Simulation summary

BEEF-vdW gives r-BS (R-3m) a unit cell volume (hexagonal axes, 12 atoms) of 174.9 Å³.